Computed values

Crystal	Space group	Functional	Computed VBM–CBM gap [eV]
C₈H₁₀FNO	P1̄	DD-r2SCANH	5.84